RuHgTlCl6 (C2)
functional: r²SCAN+rVV10
energy above hull: 47 meV/atom
cohesive energy: 2.86 eV/atom
density: 4.99 g/cm³
formation energy with spin-orbit coupling: -0.875 eV/atom

AuCuGe (P6_3/mmc)
functional: r2SCAN
net moment: 0.00 μB per atom

Gd3ONSe2 (C2/m), 600 K
functional: r2SCAN
lattice thermal conductivity (a): 1.6 W/(m K)
lattice thermal conductivity (b): 2.7 W/(m K)
lattice thermal conductivity (c): 1.5 W/(m K)

Cr2PdCsO8 (P-3)
functional: r²SCAN shifted to the HSE06 gap
refractive index at long wavelengths: 2.29
electronic permittivity: 5.24
refractive index at 589 nm: 2.71
birefringence at long wavelengths: 0.221
birefringence at 589 nm: 1.301
onset of direct absorption at 1 per μm: 1.82 eV

Co2IrNb (Amm2)
functional: PBEsol+DMFT
largest lasting moment of a d shell in the paramagnet: 0.324 μB
largest instantaneous moment of a d shell: 1.724 μB
mass enhancement of the quasiparticles: 1.492

Sn2IrLa3 (Pnma)
functional: r2SCAN
states at Fermi level with spin-orbit coupling: 0.19 per eV per atom

AlPt2Sc (P6_3/mmc)
functional: r2SCAN
density: 11.31 g/cm³
mean distance to the nearest neighbour: 2.629 Å
lattice constant a: 4.232 Å
lattice constant c: 8.750 Å
mean distance from the Al site to its 6 nearest neighbours: 2.566 Å

ZrVRu (Imma)
functional: r2SCAN
electrons per atom (filled shells, Zr 4d): 3.0
band centre from the Fermi level (filled shells, Zr 4d): -1.99 eV
electrons per atom (filled shells, V 3d): 3.9
band centre from the Fermi level (filled shells, V 3d): -1.71 eV
electrons per atom (filled shells, Ru 4d): 7.3
band centre from the Fermi level (filled shells, Ru 4d): -2.75 eV

TaHoN2 (Pnma)
functional: r2SCAN
elongation of the equilibrium shape: 1.08
flatness of the equilibrium shape: 1.23
share of the equilibrium shape on its main form of face: 39 %
mean surface energy of the equilibrium shape: 1.92 J/m²
formation energy of a 5 nm particle: -1.491 eV per atom
sphericity of the equilibrium shape: 0.93

Ti2MgO4 (Fd-3m), +2% strain along the [001] axis, no transverse cell relaxation
functional: PBEsol
remark: without LO-TO splitting
top optical phonon: 627 cm⁻¹

MnCuZn2 (Fm-3m)
functional: r2SCAN
elastic constant (C11): 123 GPa
elastic constant (C12): 109 GPa
elastic constant (C44): 94.9 GPa

In31MnP32 (P-43m)
functional: r2SCAN
remark: the magnetic order is undecided
largest atomic moment: 3.90 μB
magnetisation: 0.03 T
size of the spin polarisation at Fermi level: 97 %
lead of parallel spins over the best other order: 0.0 meV per magnetic atom

Zn4Ag2Mn (Cmmm)
functional: r2SCAN
plasma frequency: 6.90 eV
rms Fermi velocity: 9.24 ×10⁵ m/s
resistivity times mean free path: 10.8 ×10⁻¹⁶ Ω m²
lowest plasma frequency: 6.71 eV
highest plasma frequency: 7.02 eV
resistivity times mean free path along best axis: 10.4 ×10⁻¹⁶ Ω m²

NbCe3O7 (Cmcm)
functional: r²SCAN+U
energy above hull: 0.0 meV/atom
density: 6.37 g/cm³

Na2RbBO3 (Pmmn), Ba_Rb center, Δμ at the growth limit of lowest defect ΔHf
functional: r²SCAN with HSE06 band edges
remark: further charges may be stable
formation energy with Fermi level in mid gap: 0.07 eV

Co4Pt5 (I4/mmm)
functional: r2SCAN
magnetisation: 0.96 T
spin polarisation at Fermi level: -47 %